| Compound | Space group | Method | Result |
|---|---|---|---|
| Al4BaPd2Y | No. 38 | r2SCAN | mean Bader basin volume (Ba) 25.9 Å³; mean Bader basin volume (Y) 18.9 Å³; mean Bader basin volume (Pd) 32.6 Å³; mean Bader basin volume (Al) 16.1 Å³ |
| FeHf4NiP2 | No. 6 | r2SCAN | mean Bader basin volume (Hf) 14.3 Å³; mean Bader basin volume (Fe) 17.2 Å³; mean Bader basin volume (Ni) 16.9 Å³; mean Bader basin volume (P) 19.5 Å³ |